Task: estimate the r²SCAN result for Pu2MgGe2 in P4/mbm.
Answer: ω_p 1.26 eV, root mean square (RMS) electron velocity on the Fermi surface 1.23 ×10⁵ m/s, smallest principal plasma frequency 0.72 eV and highest plasma frequency ω_p in any direction 1.46 eV